First-principles data

Formula & Symmetry & Method & Electronic heat capacity coefficient γ [mJ/(mol K²)] \\
\hline
TaCo6Ge5 & Cmmm & PBEsol+DMFT & 51.35 \\